Simulation summary

Calculations on Al3Ga3Zn (space group P6_3/m) with r2SCAN yield a resistivity times mean free path along worst axis of 6.66 ×10⁻¹⁶ Ω m². With r2SCAN, we obtain for WZr2Si6 (space group C222) a volume of 15.4 Å³/atom. With HSE06 + spin-orbit coupling, we obtain for holes in GeSiS3 (space group P2_1/c) a Seebeck coefficient at 300 K (doping 1e+18 per cm³) of 643 μV/K, a Seebeck coefficient at 300 K (doping 1e+19 per cm³) of 445 μV/K, a Seebeck coefficient at 300 K (doping 1e+20 per cm³) of 250 μV/K and a Seebeck coefficient at 300 K (doping 1e+21 per cm³) of 89 μV/K. With HSE06, we obtain for H at an interstitial site paired with H at an interstitial site (H_i–H_i) in α-quartz SiO2 (remark: the host may rearrange around H_i–H_i(-2)) a net spin moment (charge -2) of 0 μB.